{"formula": "trigonal CdI2 (cadmium iodide)", "sg": "#164", "xc": "r²SCAN+rVV10", "electron affinity of the monolayer [eV]": 3.73, "out-of-plane distance between a layer's outermost nuclei [Å]": 3.44, "lattice strain on going from bulk to free-standing monolayer [%]": 0.0, "stacking period per layer in the parent crystal [Å]": 6.89, "minimum interatomic separation between neighbouring layers [Å]": 4.24}